DFT results

* monoclinic InP3O9 (indium metaphosphate) (Cc): HSE unit-cell volume 707.2 Å³, number of formula units Z 4
* Hf3Ta2C5 (Immm): r²SCAN unit-cell volume 237.2 Å³, number of formula units Z 2
* FeB-type YNi: r2SCANh unit-cell volume 159.0 Å³, number of formula units Z 4, volume per atom 19.88 Å³
* tetragonal LiGaO2 (lithium gallate) (I4_1/amd): rev-vdW-DF2 unit-cell volume 144.0 Å³, number of formula units Z 4